DFT results

We ran r2SCAN meta-GGA on Ta2ZnGa2Al3 (P-4m2, no. 115) and found that its real part of the relative permittivity at 633 nm is 15 and its optical dielectric constant (imaginary part, 633 nm) is 18.
We ran r2SCAN meta-GGA on Y2IrAuC (P4/mmm) and found that its CIELAB lightness L* is 74, its CIE a* is 3, its b* is 4 and its CIELAB chroma C* is 5.
When Co3Ni (Pmm2, no. 25) is calculated with r2SCAN meta-GGA, the shear modulus μ is 95.9 GPa, the modulus of elasticity in tension is 252 GPa, the Poisson coefficient is 0.31, the mass density is 9.22 g/cm3, the hydrostatic bulk modulus is 227 GPa and the universal anisotropy index A^U is 0.39.
We ran r2SCAN meta-GGA on RhIrZn4Si2 (P-6m2, no. 187) and found that its Rh-4d N(EF) per eV per Rh atom is 0.20, its Ir-5d N(EF) per eV per Ir atom is 0.20, its Zn-3d N(EF) per eV per Zn atom is 0.007 and its Si-3p N(EF) per eV per Si atom is 0.26.
When conduction electrons in tin(II) sulfide (P-1, no. 2) is calculated with HSE06 + spin-orbit coupling, the Seebeck coefficient at 300 K and a carrier concentration of 1e+18 cm⁻³ is -362 μV K⁻¹, the Seebeck coefficient at 300 K and a carrier concentration of 1e+19 cm⁻³ is -176 μV K⁻¹ and the Seebeck coefficient at 300 K and a carrier concentration of 1e+20 cm⁻³ is -51 μV K⁻¹.
When CuNi2Ti3(PO4)6 (P1) is calculated with HSE06 hybrid DFT, the maximum magnitude of the atomic-sphere moment μ(Ni) is 1.77 μ_B and the maximum magnitude of the atomic-sphere moment μ(Cu) is 0.82 μ_B.
When Cd2TeSe (R3m, no. 160) is calculated with phonons at Γ and the response to a field (r²SCAN), the AMSET input static dielectric constant ε0 is 10.8 and the effective polar-optical-phonon (POP) energy is 22 meV.
We ran r²SCAN+rVV10 on Cu2MoO4(SeO3) (P21/c) and found that its C11 is 66.5 GPa, its C12 is 37.0 GPa, its C13 is 48.7 GPa, its C22 is 105 GPa, its C23 is 52.6 GPa and its C33 is 190 GPa.